Computed values

formula  symmetry  method  result
YNiSi2  Cmcm  phonons alone in r2SCAN, at 300 K  r2SCAN electron mean free path at 300 K, including any spin-orbit correction 8.6 nm; electron-phonon resistivity ρe-ph at T = 300 K 18.07 μΩ·cm
Pt8Zn  I4/mmm  the Boltzmann equation for a metal (on r2SCAN's electron-phonon coupling, with PBEsol's spin-orbit correction)  r2SCAN electron mean free path at 300 K, including any spin-orbit correction 4.6 nm; r2SCAN electron-phonon resistivity at 300 K, SOC-corrected where applicable 19.52 μΩ·cm; electrical resistivity of a square nanowire 8 nm wide at 300 K (r2SCAN, with any SOC correction) 25.8 μΩ·cm; r2SCAN Drude scattering time τ of electrons at 300 K, including any SOC correction 9.9 fs; maximum-to-minimum directional resistivity ratio 1.14; intrinsic (phonon-limited) resistivity along the easy transport direction at 300 K 17.96 μΩ·cm
Zr8C3O2  C2/m  phonons alone in r2SCAN, at 300 K  r2SCAN electron mean free path at 300 K, including any spin-orbit correction 2.9 nm; electron-phonon resistivity ρe-ph at T = 300 K 91.08 μΩ·cm
Sr2Ag3  Cmcm  phonons alone in r2SCAN, at 300 K  r2SCAN electron mean free path at 300 K, including any spin-orbit correction 12.6 nm; electron-phonon resistivity ρe-ph at T = 300 K 16.46 μΩ·cm
Ca4YScN4  P3m1  phonons alone in r2SCAN, at 300 K  r2SCAN electron mean free path at 300 K, including any spin-orbit correction 52.9 nm; r2SCAN electron-phonon resistivity at 300 K, SOC-corrected where applicable 8.63 μΩ·cm
Sr3Cu4Sb4  C2/m  the Boltzmann equation for a metal (on r2SCAN's electron-phonon coupling, with PBEsol's spin-orbit correction)  r2SCAN electron mean free path at 300 K, including any spin-orbit correction 14.2 nm; electron-phonon resistivity ρe-ph at T = 300 K 50.59 μΩ·cm; electrical resistivity of a square nanowire 8 nm wide at 300 K (r2SCAN, with any SOC correction) 47.5 μΩ·cm; r2SCAN Drude scattering time τ of electrons at 300 K, including any SOC correction 25.9 fs; ρ_max/ρ_min over directions (r2SCAN, SOC-corrected where applicable) 12.06; ρph(300 K) along the best-conducting direction (r2SCAN, SOC-corrected where applicable) 24.21 μΩ·cm